{"compound": "B6ClK3O10", "space_group": "R3m", "system": "electrons in the conduction band", "method": "HSE06 + spin-orbit coupling", "maximum PF/τ at room temperature [×10¹⁰ W/(m K² s)]": 3.0, "maximum PF/τ at 600 K [×10¹⁰ W/(m K² s)]": 8.4, "maximum PF/τ at 900 K [×10¹⁰ W/(m K² s)]": 15}